Simulation summary

- VP₂ (C2/m): PBEsol cell volume 158.9 Å³, number of formula units Z 4, volume per atom 13.24 Å³
- ZnN2F2 (C2/m): SevenNet-0+D3(BJ) (machine-learned potential) unit cell volume 138.1 Å³, number of atoms in the cell 10
- Co₂PtAl₄ (P4/mmm): PBE unit cell volume (7 atoms) 99.26 Å³, volume per atom 14.18 Å³
- BaGeP₂ (P4₁2₁2): r²SCAN unit cell volume (Z = 16) 1671 Å³
- Hf₂W (I4/mmm): rMS-RPBEl unit cell volume 117.7 Å³, number of formula units Z 2, volume per atom 19.62 Å³
- Ca₄In₃Si (Im3̄m): r²SCAN cell volume (16 atoms) 430.9 Å³, volume per atom 26.93 Å³
- Y₂Sc₃BN₆ (P3m1): PBEsol unit cell volume 134.6 Å³, number of atoms in the cell 12
- YLu₃Al₄ (Im3̄m): r²SCAN unit cell volume (Z = 2) 349.3 Å³, volume per atom 21.83 Å³
- InAlPAs (R3m): PBE unit-cell volume (hexagonal axes, 12 atoms) 299.1 Å³
- Ta₅WAs₆ (Amm2): PET-OMAD-S (machine-learned potential) unit-cell volume 396.8 Å³, number of atoms in the cell 24
- ScGeSe3 (R-3): PET-OMAD-S+D3(BJ) (machine-learned potential) unit-cell volume (hexagonal axes, Z = 6) 674.3 Å³, volume per atom 22.48 Å³
- GeSb2Se4 (I-4m2): MACE-MPA-0 (machine-learned potential) unit cell volume (14 atoms) 371.1 Å³